Simulation summary

- hcp Os(0001)/fcc Cu(111) stack: r2SCAN+rVV10 work of separation (WoS) 4.36 J m⁻², smallest cross-interface atomic separation 2.46 angstrom, contact potential 0.384 eV
- Al3 Hf2 Nb2 (P6/mmm): r²SCAN worst-axis ρ$_{0λ}$ 18.1 ×10⁻¹⁶ Ω m²
- ZrNbTe4 (P-3m1), Ta substituting for Nb, 1 in 4: rVV10 density of states within about 0.4 eV of the Fermi energy 0.523 states/eV per atom
- Gd2 Hf1 S5 (Pnma): r²SCAN principal component of the electric field gradient at the gadolinium site 7.74 ×10²¹ V/m², quadrupole asymmetry parameter for gadolinium 0.57, absolute value of eQV_zz/h at the gadolinium nucleus 238 MHz, highest NQR transition frequency for Gd 125 MHz, principal component of the electric field gradient at the hafnium site -11.5 ×10²¹ V/m², quadrupole asymmetry parameter for hafnium 0.70